First-principles data

When a S vacancy defect (VS) in SrAgSF in P4/nmm is calculated with r²SCAN with HSE06 band edges (remark: further charges may be stable; The perfect crystal gains by a distortion that a defect or a carrier set off in another calculation, so it is probably unstable at 0 K, and these numbers are for the undistorted form), the (1+/2+) CTL above the VBM is 0.92 eV, the (1+/2+) CTL below the CBM is 1.40 eV, the (0/1+) CTL above the VBM is 0.92 eV and the (0/1+) CTL below the CBM is 1.39 eV.
When Pb<sub>3</sub>TiO<sub>5</sub> in P2<sub>1</sub> is calculated with r²SCAN (remark: signs depend on the cell's orientation), the r43 Pockels coefficient is -2.84 pm/V, the r32 Pockels coefficient is -2.75 pm/V, the r22 Pockels coefficient is 1.90 pm/V, the r41 Pockels coefficient is -1.20 pm/V, the r63 Pockels coefficient is -0.27 pm/V and the r12 Pockels coefficient is -0.16 pm/V.
When ZrSiO4 in I41/amd is calculated with r²SCAN, the stabilization energy due to electron self-trapping is 0.57 eV and the depth of the self-trapped electron level on Zr is 1.35 eV.
When Ac<sub>2</sub>Cu<sub>2</sub>O<sub>5</sub> in C2/m is calculated with r²SCAN+U, the mean net atomic charge of Cu from Bader analysis is 1.01 e, the mean net atomic charge of Ac from Bader analysis is 2.27 e and the mean net atomic charge of O from Bader analysis is -1.31 e.
We ran r²SCAN+U+rVV10 on Fe<sub>2</sub>O(NO<sub>3</sub>)<sub>4</sub> in C2 and found that its shear modulus μ is 14 GPa and its modulus of elasticity is 37 GPa.
When MgTa<sub>4</sub>Rh<sub>5</sub> in P4/mmm is calculated with r²SCAN, the shear modulus μ is 73.2 GPa, the modulus of elasticity is 196 GPa, the Poisson's ratio σ is 0.34, the density is 13.5 g/cm^3, the bulk modulus under hydrostatic loading is 205 GPa and the universal elastic anisotropy index is 0.39.
When the (010) surface of Ca2BiMnO6 in P-1 is calculated with r²SCAN, the surface energy σ is 0.84 J/m2.
We ran r²SCAN on the (11-20) surface of AgBS2 in R3c (ending in Ag over AgS) and found that its outward displacement of the outermost Ag atoms relative to the slab centre is -0.75 Å.